First-principles data

Bi3InSe6 (Cmc2_1) by r2SCAN+rVV10 shifted to the HSE06 gap => index of refraction along a at a wavelength of 589 nm 5.31, b-axis refractive index at 589 nm 5.29, refractive index along the c axis at 589 nm 4.67
Na2HfSeS2 (C2/m) by r2SCAN shifted to the HSE06 gap => refractive index at 589 nm at 7° to the c axis 2.43, b-axis refractive index at 589 nm 2.61, refractive index n for 589 nm light polarised nearly normal to the b–c plane 2.61
Hf2ON2 (P1) by r2SCAN shifted to the HSE06 gap => n (λ = 589 nm, E at 30° to b) 2.56, refractive index n at 52° from [100] (λ = 589 nm) 2.57, refractive index n at 40° from [100] (λ = 589 nm) 2.58
Sr2CuNSe (P4/mmm) by r2SCAN shifted to the HSE06 gap => no(589 nm) 2.63, refractive index along the c axis at 589 nm 3.07